Simulation summary

When As4La2ScZr [P2/m] is calculated with r2SCAN meta-GGA, the ε_1 at 633 nm is 11 and the imaginary part of the dielectric function at 633 nm is 12.

We ran r2SCAN meta-GGA on Hf3Ni [Cmcm] and found that its ε_1 at 633 nm is -2.6 and its imaginary part of the dielectric function at 633 nm is 20.

When IrSc2 [Pnma] is calculated with r2SCAN meta-GGA, the ε_1 at 633 nm is 2.2 and the imaginary part of the dielectric function at 633 nm is 18.

When LaPd3Zn9 [C2/m] is calculated with r2SCAN meta-GGA, the ε_1 at 633 nm is -9.9 and the imaginary part of the dielectric function at 633 nm is 13.

When CrVW2 [Fm-3m] is calculated with r2SCAN meta-GGA, the ε_1 at 633 nm is 4.4 and the imaginary part of the dielectric function at 633 nm is 27.

When Nb4SiC2As [P-6m2] is calculated with r2SCAN meta-GGA, the ε_1 at 633 nm is -1.7 and the imaginary part of the dielectric function at 633 nm is 21.

We ran r2SCAN meta-GGA on Al14W [P4_2/mnm] and found that its ε_1 at 633 nm is -23 and its imaginary part of the dielectric function at 633 nm is 45.

We ran r2SCAN meta-GGA on IrNbRhRu [Pmmm] and found that its ε_1 at 633 nm is 11 and its imaginary part of the dielectric function at 633 nm is 40.

We ran r2SCAN meta-GGA on AsAuC2Hf4 [P-6m2] and found that its ε_1 at 633 nm is -0.96 and its imaginary part of the dielectric function at 633 nm is 9.7.

When Rh2RuTi [P4/mmm] is calculated with r2SCAN meta-GGA, the ε_1 at 633 nm is 0.92 and the imaginary part of the dielectric function at 633 nm is 42.

When HfInIrRh [F-43m] is calculated with r2SCAN meta-GGA, the ε_1 at 633 nm is 2.5 and the imaginary part of the dielectric function at 633 nm is 18.

When Ag5Ga4Zn [C2/m] is calculated with r2SCAN meta-GGA, the ε_1 at 633 nm is -20 and the imaginary part of the dielectric function at 633 nm is 26.

When AlB4V [Immm] is calculated with r2SCAN meta-GGA, the ε_1 at 633 nm is 1.9 and the imaginary part of the dielectric function at 633 nm is 14.

When Sc2MoNi9 [P4/mmm] is calculated with r2SCAN meta-GGA, the ε_1 at 633 nm is 10 and the imaginary part of the dielectric function at 633 nm is 40.

We ran r2SCAN meta-GGA on Nb3SiN [Cmcm] and found that its ε_1 at 633 nm is 2.2 and its imaginary part of the dielectric function at 633 nm is 24.

When Pd5ScZr4 [P4/mmm] is calculated with r2SCAN meta-GGA, the ε_1 at 633 nm is -9.5 and the imaginary part of the dielectric function at 633 nm is 7.3.

We ran r2SCAN meta-GGA on AlSiZr [Cmcm] and found that its ε_1 at 633 nm is 5.8 and its imaginary part of the dielectric function at 633 nm is 25.

When Zr2TcRu [Fm-3m] is calculated with r2SCAN meta-GGA, the ε_1 at 633 nm is 18 and the imaginary part of the dielectric function at 633 nm is 24.

When Al2Cu5 [Cccm] is calculated with r2SCAN meta-GGA, the ε_1 at 633 nm is -15 and the imaginary part of the dielectric function at 633 nm is 9.6.

When NbAl [P4/mmm] is calculated with r2SCAN meta-GGA, the ε_1 at 633 nm is -5.1 and the imaginary part of the dielectric function at 633 nm is 18.

When MoTaW2 [F-43m] is calculated with r2SCAN meta-GGA, the ε_1 at 633 nm is -3.6 and the imaginary part of the dielectric function at 633 nm is 21.

We ran r2SCAN meta-GGA on Ag3Ge4MgSr2 [P-4m2] and found that its ε_1 at 633 nm is -4.1 and its imaginary part of the dielectric function at 633 nm is 5.2.

When La2Au4Zn3Sn [P-4m2] is calculated with r2SCAN meta-GGA, the ε_1 at 633 nm is -12 and the imaginary part of the dielectric function at 633 nm is 18.

We ran r2SCAN meta-GGA on MgNi4P2 [P42/mnm] and found that its ε_1 at 633 nm is -6.0 and its imaginary part of the dielectric function at 633 nm is 15.

We ran r²SCAN+U on Cr2MnO8V [Cmmm] and found that its ε_1 at 633 nm is 5.6 and its imaginary part of the dielectric function at 633 nm is 5.2.

When PdPtCuGa [F-43m] is calculated with r2SCAN meta-GGA, the ε_1 at 633 nm is -6.7 and the imaginary part of the dielectric function at 633 nm is 13.

When Ca2Rh5Si2Ti [P4/mbm] is calculated with r2SCAN meta-GGA, the ε_1 at 633 nm is 3.2 and the imaginary part of the dielectric function at 633 nm is 17.

When Pd8Si [I4/mmm] is calculated with r2SCAN meta-GGA, the ε_1 at 633 nm is -13 and the imaginary part of the dielectric function at 633 nm is 19.

When La6P2Sb3Te [C2/m] is calculated with r²SCAN+rVV10, the ε_1 at 633 nm is 8.3 and the imaginary part of the dielectric function at 633 nm is 7.9.

When CrCuNi4 [P4/mmm] is calculated with r2SCAN meta-GGA, the ε_1 at 633 nm is -10 and the imaginary part of the dielectric function at 633 nm is 23.

We ran r2SCAN meta-GGA on GeMnPr [P4/nmm] and found that its ε_1 at 633 nm is 6.6 and its imaginary part of the dielectric function at 633 nm is 22.

We ran r2SCAN meta-GGA on InMgSc [P6_3/mmc] and found that its ε_1 at 633 nm is 1.1 and its imaginary part of the dielectric function at 633 nm is 23.